Calculations on an isolated sheet of α-stannous oxide (P4/nmm, No. 129) (4 ML) with PBE+D3(BJ) yield a cleavage energy of 0.6 J/m2.
Calculations on a sheet of Sn2S3Se (Cm) (2 layers) with PET-OMAD-S+D3(BJ) (machine-learned potential) yield a cleavage energy of 0.5 J/m2.
Calculations on an isolated sheet of InSbSe₃ (R3m, No. 160) (1L) with PET-MAD-S 1.6+D3(BJ) (machine-learned potential) yield a cleavage energy of 0.4 J/m2.
Calculations on an isolated sheet of In₂SSe (R3m, No. 160) (1L) with PBE+D3(BJ) yield a cleavage energy of 0.3 J/m2.
With SevenNet-l3i5+D3(BJ) (machine-learned potential), we obtain for an isolated sheet of Sb₂Se₃ (antimony(III) selenide) (Pnma, No. 62) (2 ML) a cleavage energy of 0.5 J/m2.
Calculations on a sheet of BiSb3Se3Te3 (Cm) (1 layer) with PET-MAD-S 1.6+D3(BJ) (machine-learned potential) yield a cleavage energy of 0.3 J/m2.
With PBE+D3(BJ), we obtain for an isolated sheet of HfSSe (P3m1, No. 156) (3 ML) a cleavage energy of 0.4 J/m2.
With rVV10, we obtain for an isolated sheet of Ge₂SSe (Pmc2₁, No. 26) (2 ML) a cleavage energy of 0.5 J/m2.
With MACE-MPA-0+D3(BJ) (machine-learned potential), we obtain for an isolated sheet of β-gallium(II) selenide (1L) a cleavage energy of 0.3 J/m2.
With PET-MAD-S 1.6+D3(BJ) (machine-learned potential), we obtain for an isolated sheet of 2H-tin(IV) sulfide (P-3m1, No. 164) (1L) a cleavage energy of 0.3 J/m2.
With PET-MAD-S 1.6+D3(BJ) (machine-learned potential), we obtain for an isolated sheet of Ga₂SeTe (R3m, No. 160) (3 ML) a cleavage energy of 0.3 J/m2.
With PBE+D3(BJ), we obtain for an isolated sheet of NbS₄Se₂W₂ (Cm, No. 8) (1L) a cleavage energy of 0.6 J/m2.